DFT results

We ran PBE on calcite-type ScBO3 and found that its volume of the conventional unit cell (hexagonal axes) is 307.1 Å³ and its number of formula units Z is 6.

When CGeSi (space group Imma) is calculated with RPBE, the volume of the conventional unit cell (Z = 4) is 187.7 Å³.

We ran PBEsol on Cd4Rb4O2SeS3 (space group P1) and found that its volume of the conventional unit cell (14 atoms) is 353.0 Å³.

We ran PBEsol on rubidium platinum selenide (Rb2PtSe2) (space group Immm) and found that its unit-cell volume (10 atoms) is 286.0 Å³.